PET-OMat-S (machine-learned potential) gives ZnGa [R-3m, rhombohedral] a volume of the conventional unit cell (hexagonal axes) of 103.3 Å³, a number of formula units Z of 3 and a volume per atom of 17.22 Å³.
DFT (PBEsol) gives Ba2Se3 [I41md, tetragonal] a cell volume (Z = 4) of 612.6 Å³.
DFT (PBE) predicts that KBaSb [Pnma] has a volume of the conventional unit cell of 525.0 Å³, a number of formula units Z of 4 and a volume per atom of 43.75 Å³.
SevenNet-l3i5 (machine-learned potential) predicts that MoCo3 [R-3m, rhombohedral] has a unit-cell volume (hexagonal axes, 36 atoms) of 416.4 Å³.
r2SCAN meta-GGA predicts that MnAl [P4/nmm, tetragonal] has a unit cell volume (4 atoms) of 56.60 Å³ and a volume per atom of 14.15 Å³.
PET-OMat-S (machine-learned potential) predicts that Cd2Hg2SeSTe2 [Pm, monoclinic] has a unit-cell volume (8 atoms) of 259.4 Å³.
r2SCAN meta-GGA gives Sc3Be8Si2P6 [P-3m1] a volume of the conventional unit cell of 286.9 Å³ and a number of formula units Z of 1.
r2SCAN+U predicts that NiCrSbO6 [P42nm, tetragonal] has a cell volume (18 atoms) of 184.9 Å³ and a volume per atom of 10.27 Å³.
TPSS gives CsSnSb [P63mc] a cell volume of 254.4 Å³ and a number of formula units Z of 2.
DFT (PBEsol) gives ZrNbSi [P3m1] a volume of the unit cell (3 atoms) of 56.52 Å³ and a volume per atom of 18.84 Å³.
r2SCAN meta-GGA gives Y5CoB [P4/nmm, tetragonal] a unit-cell volume of 359.4 Å³ and a number of formula units Z of 2.
optB88-vdW gives TiIr2 [Fd-3m, cubic] a volume of the unit cell of 386.7 Å³ and a number of formula units Z of 8.
r2SCAN meta-GGA predicts that Zr5Sn4 [P63/mcm] has a unit cell volume of 401.8 Å³ and a number of atoms in the cell of 18.
DFT (PBEsol) gives Nb4Ni3PtSi8 [I-42m] a unit cell volume of 445.8 Å³, a number of atoms in the cell of 32 and a volume per atom of 13.93 Å³.
MACE-MPA-0 (machine-learned potential) gives W2GeSiO8 [P3m1, trigonal] a cell volume V of 277.0 Å³ and a number of formula units Z of 1.
r2SCAN meta-GGA predicts that HfWZn4 [F-43m, cubic] has a unit-cell volume (Z = 4) of 351.8 Å³.
AM05 predicts that YAgTe2 [P2/m] has a cell volume of 241.0 Å³ and a number of atoms in the cell of 8.
HSE12s gives La2NiPdZn [Imm2, orthorhombic] a unit cell volume (10 atoms) of 220.9 Å³.
DFT-LDA gives ordered Ga0.5Al0.5N [R3m, rhombohedral] a unit-cell volume (hexagonal axes) of 254.6 Å³, a number of atoms in the cell of 24 and a volume per atom of 10.61 Å³.
DFT (PBEsol) predicts that GaAl2BAs4 [Pm, monoclinic] has a cell volume of 161.8 Å³ and a number of atoms in the cell of 8.
r2SCAN+rVV10 predicts that Ag3InF6 [R3, rhombohedral] has a unit cell volume (hexagonal axes) of 428.1 Å³, a number of atoms in the cell of 30 and a volume per atom of 14.27 Å³.
r2SCAN meta-GGA gives Ba2Ag3Se2S2 [I4/mmm, tetragonal] a unit-cell volume of 454.3 Å³, a number of atoms in the cell of 18 and a volume per atom of 25.24 Å³.
r2SCAN meta-GGA predicts that LiMgSb [P4/nmm, tetragonal] has a unit cell volume (Z = 2) of 146.3 Å³.
r2SCAN meta-GGA predicts that MoGa2Si [C2/c] has a volume of the unit cell of 2872 Å³ and a number of atoms in the cell of 160.
DFT (PBE) gives Ta3Si5 [Pmmm, orthorhombic] a unit cell volume of 123.7 Å³ and a number of atoms in the cell of 8.
DFT (PBEsol) gives antiperovskite Cr3GaN [Pm-3m, cubic] a unit cell volume of 54.20 Å³ and a number of formula units Z of 1.
r2SCAN+rVV10 predicts that K3Ca2Y3Se8 [Pm, monoclinic] has a unit-cell volume of 446.4 Å³ and a number of formula units Z of 1.
DFT (PBEsol) gives YNbAsO [P4/nmm, tetragonal] a cell volume V (Z = 2) of 136.7 Å³.
r2SCAN meta-GGA gives behierite (TaBO4) a unit cell volume (24 atoms) of 212.4 Å³.
HSEsol gives Sr2AgAuCu2Si4 [C222, orthorhombic] a unit cell volume of 365.2 Å³, a number of atoms in the cell of 20 and a volume per atom of 18.26 Å³.
DFT-LDA predicts that LaTi2CoPd [I4mm, tetragonal] has a unit cell volume of 180.0 Å³, a number of formula units Z of 2 and a volume per atom of 18.00 Å³.
BEEF-vdW predicts that BaMgO2 [P4/nmm, tetragonal] has a unit cell volume of 125.1 Å³ and a number of atoms in the cell of 8.